Calculated properties

Crystal & Space group & Case & Method & Result \\
\hline
LaY2Pt2 & P4/mbm & - & r2SCAN & 450 nm reflectance 47 %; 550 nm reflectance 54 %; 633 nm reflectance 61 %; 650 nm reflectance 61 % \\
phosphorus(III) fluoride & P6$_{3}$, hexagonal & pressurized to 2 GPa & HSE06+BSE & binding energy of the lowest Q = 0 exciton 2.240 eV; energy of the lowest optically active exciton 5.278 eV; real part of the complex refractive index at 589 nm with excitonic effects 1.618 \\